Calculated properties

Within DFT-r2SCAN, Sr3Rh2 (space group Cmmm) is found to have a site moments (Rh) of 0.29 μB. MnFe14Si (space group Cmmm) was studied in DFT-r2SCAN, where its site moments (Mn) equals 2.96 μB and its site moments (Si) equals -0.15 μB.